First-principles data

Crystal & Symmetry & Functional & Abbe's number & Polarization anisotropy of the absorption onset [eV] & Electronic contribution to the relative permittivity at the independent-particle level & Theoretical maximum solar cell efficiency for a film 500 nm thick [%] & Linear absorption coefficient at a wavelength of 589 nm [per μm] \\
\hline
NbInLaLiN$_{4}$ & I-4, no. 82 & r2SCAN with independent particles and HSE06's gap & 14.5 & 0.12 & 6.57 & 0.8 & 0.00 \\